We ran r²SCAN+U on clinopyroxene CaMnSi2O6 and found that its cell volume is 462.8 Å³ and its number of formula units Z is 4.

We ran LDA on PbCdSe2 in P3m1 and found that its cell volume (Z = 1) is 125.6 Å³ and its volume per atom is 31.39 Å³.

When Sr2ZnMoO6 in P21/c is calculated with r2SCAN, the cell volume is 248.6 Å³ and the number of atoms in the cell is 20.

When GaAl4As4Sb in Cm is calculated with r2SCAN, the cell volume is 482.2 Å³ and the number of atoms in the cell is 20.

We ran PET-OMat-S (machine-learned potential) on Ge3Hf3N8 in Pm and found that its cell volume is 207.3 Å³ and its number of formula units Z is 1.

When Ga4Ge3O12 in P2/m is calculated with HSE06, the cell volume is 389.9 Å³, the number of atoms in the cell is 38 and the volume per atom is 10.26 Å³.

We ran r2SCAN on Li3Y13O10N6 in R-3m and found that its cell volume (hexagonal axes, Z = 3) is 1297 Å³ and its volume per atom is 13.51 Å³.

When Zr3CN in R3c is calculated with PET-OMAD-S (machine-learned potential), the cell volume (hexagonal axes, Z = 6) is 436.1 Å³.

We ran vdW-DF-C09 on Sc2RuNi in Fm-3m and found that its cell volume is 247.9 Å³ and its number of formula units Z is 4.

When Nb2V4BeAl in P4/mmm is calculated with r2SCAN, the cell volume is 118.7 Å³ and the number of formula units Z is 1.

When nickel monophosphide in Pbca is calculated with PET-OMat-S (machine-learned potential), the cell volume (16 atoms) is 204.0 Å³.

We ran PBE on NbVO5 in Pmn21 and found that its cell volume (Z = 2) is 190.0 Å³.

When Cd2SPo in I-42d is calculated with rVV10, the cell volume is 517.5 Å³ and the number of formula units Z is 4.

We ran rVV10 on W2ReS3Se3 in Cm and found that its cell volume (Z = 2) is 358.7 Å³.

We ran HSE06 on BiRhO3 in Pnma and found that its cell volume is 239.8 Å³ and its number of formula units Z is 4.

We ran r²SCAN+rVV10 on CsHfReN4 in Pna21 and found that its cell volume (28 atoms) is 591.9 Å³ and its volume per atom is 21.14 Å³.